Task: estimate the r2SCAN+rVV10 result for Cs2CaMgSb2 (space group P-4m2).
Answer: ⟨V_Bader⟩(Cs) 42.5 Å³, ⟨V_Bader⟩(Ca) 15.6 Å³, ⟨V_Bader⟩(Mg) 9.6 Å³ and ⟨V_Bader⟩(Sb) 61.5 Å³

Q: What does DFT-r2SCAN give for Ti3VSe6 (space group R-3)?
A: The ⟨V_Bader⟩(Ti) is 10.0 Å³, the ⟨V_Bader⟩(V) is 11.3 Å³ and the ⟨V_Bader⟩(Se) is 27.5 Å³.

Q: What does DFT-r2SCAN give for CaCu2Ga (space group P63/mmc)?
A: The ⟨V_Bader⟩(Ca) is 15.2 Å³, the ⟨V_Bader⟩(Cu) is 19.3 Å³ and the ⟨V_Bader⟩(Ga) is 21.6 Å³.

Task: estimate the DFT-r2SCAN result for HoS (space group Fm-3m).
Answer: ⟨V_Bader⟩(Ho) 15.8 Å³ and ⟨V_Bader⟩(S) 25.2 Å³

Q: What does DFT-r2SCAN give for Ti3Pt2Si3 (space group Cmcm)?
A: The ⟨V_Bader⟩(Ti) is 10.8 Å³, the ⟨V_Bader⟩(Pt) is 22.4 Å³ and the ⟨V_Bader⟩(Si) is 14.4 Å³.

Q: What does DFT-r2SCAN give for La5Au3 (space group C2/m)?
A: The ⟨V_Bader⟩(La) is 27.0 Å³ and the ⟨V_Bader⟩(Au) is 35.3 Å³.

Q: What does DFT-r2SCAN give for Zr6Co2Ga (space group Immm)?
A: The ⟨V_Bader⟩(Zr) is 18.4 Å³, the ⟨V_Bader⟩(Co) is 20.0 Å³ and the ⟨V_Bader⟩(Ga) is 25.7 Å³.

Q: What does DFT-r2SCAN give for VW2Ir3 (space group Pmmm)?
A: The ⟨V_Bader⟩(V) is 9.3 Å³, the ⟨V_Bader⟩(W) is 13.1 Å³ and the ⟨V_Bader⟩(Ir) is 17.2 Å³.

Q: What does DFT-r2SCAN give for Hf8Bi (space group I4/mmm)?
A: The ⟨V_Bader⟩(Hf) is 21.4 Å³ and the ⟨V_Bader⟩(Bi) is 31.7 Å³.

Task: estimate the DFT-r2SCAN result for SrZrPd2 (space group P4/mmm).
Answer: ⟨V_Bader⟩(Sr) 19.6 Å³, ⟨V_Bader⟩(Zr) 14.3 Å³ and ⟨V_Bader⟩(Pd) 27.2 Å³

Q: What does DFT-r2SCAN give for CaGe(SO4)3 (space group R3c)?
A: The ⟨V_Bader⟩(Ca) is 12.7 Å³, the ⟨V_Bader⟩(Ge) is 6.1 Å³, the ⟨V_Bader⟩(S) is 3.4 Å³ and the ⟨V_Bader⟩(O) is 15.1 Å³.

Task: estimate the DFT-r2SCAN result for CaRh2B2 (space group I4/mmm).
Answer: ⟨V_Bader⟩(Ca) 13.4 Å³, ⟨V_Bader⟩(Rh) 17.9 Å³ and ⟨V_Bader⟩(B) 12.0 Å³

Q: What does DFT-r2SCAN give for Sc2Zr3Ge4 (space group P21/c)?
A: The ⟨V_Bader⟩(Sc) is 12.5 Å³, the ⟨V_Bader⟩(Zr) is 15.8 Å³ and the ⟨V_Bader⟩(Ge) is 26.2 Å³.

Q: What does r2SCAN+U give for CuNiTeO6 (space group P42nm)?
A: The ⟨V_Bader⟩(Cu) is 7.6 Å³, the ⟨V_Bader⟩(Ni) is 7.4 Å³, the ⟨V_Bader⟩(Te) is 8.7 Å³ and the ⟨V_Bader⟩(O) is 11.3 Å³.

Q: What does DFT-r2SCAN give for Ca2Ni5Sb3 (space group Cmc21)?
A: The ⟨V_Bader⟩(Ca) is 13.8 Å³, the ⟨V_Bader⟩(Ni) is 14.9 Å³ and the ⟨V_Bader⟩(Sb) is 25.7 Å³.

Task: estimate the DFT-r2SCAN result for Mg2CuAl (space group P4mm).
Answer: ⟨V_Bader⟩(Mg) 11.6 Å³, ⟨V_Bader⟩(Cu) 25.1 Å³ and ⟨V_Bader⟩(Al) 20.9 Å³

Q: What does r2SCAN+rVV10 give for K4Cu8Te11 (space group C2/m)?
A: The ⟨V_Bader⟩(K) is 21.5 Å³, the ⟨V_Bader⟩(Cu) is 15.2 Å³ and the ⟨V_Bader⟩(Te) is 36.8 Å³.

Q: What does r2SCAN+rVV10 give for Ba4AuSe3 (space group Pm-3m)?
A: The ⟨V_Bader⟩(Ba) is 28.8 Å³, the ⟨V_Bader⟩(Au) is 44.1 Å³ and the ⟨V_Bader⟩(Se) is 43.4 Å³.

Q: What does r2SCAN+U give for Na3LiMn2O6 (space group C2/m)?
A: The ⟨V_Bader⟩(Na) is 7.4 Å³, the ⟨V_Bader⟩(Li) is 2.8 Å³, the ⟨V_Bader⟩(Mn) is 6.8 Å³ and the ⟨V_Bader⟩(O) is 13.0 Å³.

Task: estimate the DFT-r2SCAN result for V4Ge2N (space group Pbam).
Answer: ⟨V_Bader⟩(V) 10.6 Å³, ⟨V_Bader⟩(Ge) 18.3 Å³ and ⟨V_Bader⟩(N) 9.9 Å³

Task: estimate the DFT-r2SCAN result for HfV6Sn4 (space group R-3m).
Answer: ⟨V_Bader⟩(Hf) 16.4 Å³, ⟨V_Bader⟩(V) 12.8 Å³ and ⟨V_Bader⟩(Sn) 24.2 Å³

Task: estimate the r2SCAN+rVV10 result for C5H10BrN3O (space group P-1).
Answer: ⟨V_Bader⟩(C) 9.2 Å³, ⟨V_Bader⟩(H) 4.0 Å³, ⟨V_Bader⟩(O) 20.7 Å³, ⟨V_Bader⟩(N) 15.9 Å³ and ⟨V_Bader⟩(Br) 38.8 Å³

Q: What does DFT-r2SCAN give for Hf2Pd9Pt (space group P4/mmm)?
A: The ⟨V_Bader⟩(Hf) is 12.2 Å³, the ⟨V_Bader⟩(Pd) is 16.1 Å³ and the ⟨V_Bader⟩(Pt) is 17.9 Å³.

Task: estimate the DFT-r2SCAN result for Zr6Rh2N (space group P21/c).
Answer: ⟨V_Bader⟩(Zr) 17.6 Å³, ⟨V_Bader⟩(Rh) 27.4 Å³ and ⟨V_Bader⟩(N) 12.6 Å³

Task: estimate the r2SCAN+rVV10 result for Na4HgSe3 (space group Cc).
Answer: ⟨V_Bader⟩(Na) 10.8 Å³, ⟨V_Bader⟩(Hg) 32.5 Å³ and ⟨V_Bader⟩(Se) 48.5 Å³

Task: estimate the DFT-r2SCAN result for Zr2Co2Ir2ZnAl (space group P-4m2).
Answer: ⟨V_Bader⟩(Zr) 12.1 Å³, ⟨V_Bader⟩(Co) 14.2 Å³, ⟨V_Bader⟩(Ir) 24.2 Å³, ⟨V_Bader⟩(Zn) 12.2 Å³ and ⟨V_Bader⟩(Al) 6.8 Å³

Q: What does DFT-r2SCAN give for ThZnPN (space group R-3m)?
A: The ⟨V_Bader⟩(Th) is 19.8 Å³, the ⟨V_Bader⟩(Zn) is 13.6 Å³, the ⟨V_Bader⟩(P) is 24.5 Å³ and the ⟨V_Bader⟩(N) is 15.1 Å³.

Q: What does DFT-r2SCAN give for indium monosulfide (InS) (space group R3m)?
A: The ⟨V_Bader⟩(In) is 21.7 Å³ and the ⟨V_Bader⟩(S) is 26.7 Å³.

Task: estimate the DFT-r2SCAN result for Sc7Bi (space group Fm-3m).
Answer: ⟨V_Bader⟩(Sc) 20.5 Å³ and ⟨V_Bader⟩(Bi) 42.4 Å³

Task: estimate the DFT-r2SCAN result for Co2Rh3Ir4 (space group C2/m).
Answer: ⟨V_Bader⟩(Co) 10.4 Å³, ⟨V_Bader⟩(Rh) 13.7 Å³ and ⟨V_Bader⟩(Ir) 15.0 Å³

Task: estimate the r2SCAN+rVV10 result for C6H16O4SSn (space group P-1).
Answer: ⟨V_Bader⟩(Sn) 13.0 Å³, ⟨V_Bader⟩(H) 6.9 Å³, ⟨V_Bader⟩(C) 10.5 Å³, ⟨V_Bader⟩(O) 15.4 Å³ and ⟨V_Bader⟩(S) 5.1 Å³

Q: What does r2SCAN+rVV10 give for NaAm5Se8 (space group I-4)?
A: The ⟨V_Bader⟩(Na) is 9.1 Å³, the ⟨V_Bader⟩(Am) is 20.4 Å³ and the ⟨V_Bader⟩(Se) is 28.6 Å³.